Computed values

At the r2SCAN level, Mg2AgAu4Zn [#123] shows a plasma frequency of 7.87 eV, a rms Fermi velocity of 12.7 ×10⁵ m/s, a resistivity times mean free path of 10.4 ×10⁻¹⁶ Ω m², a lowest plasma frequency of 7.41 eV, a highest plasma frequency of 8.09 eV and a resistivity times mean free path along best axis of 9.72 ×10⁻¹⁶ Ω m².

According to r2SCAN, SrCu2GaAl [#129] has a plasma frequency of 5.46 eV, a rms Fermi velocity of 6.88 ×10⁵ m/s, a resistivity times mean free path of 12.0 ×10⁻¹⁶ Ω m², a lowest plasma frequency of 4.41 eV, a highest plasma frequency of 5.92 eV and a resistivity times mean free path along best axis of 9.94 ×10⁻¹⁶ Ω m².

At the r²SCAN+U level, MgZn2Cr3O8 [#166] shows a plasma frequency of 0.70 eV, a rms Fermi velocity of 1.18 ×10⁵ m/s, a resistivity times mean free path of 124 ×10⁻¹⁶ Ω m², a lowest plasma frequency of 0.68 eV, a highest plasma frequency of 0.71 eV and a resistivity times mean free path along best axis of 121 ×10⁻¹⁶ Ω m².

According to r2SCAN, Ni2Ta9S6 [#189] has a plasma frequency of 1.39 eV, a rms Fermi velocity of 1.94 ×10⁵ m/s, a resistivity times mean free path of 53.3 ×10⁻¹⁶ Ω m², a lowest plasma frequency of 0.76 eV, a highest plasma frequency of 2.16 eV and a resistivity times mean free path along best axis of 23.8 ×10⁻¹⁶ Ω m².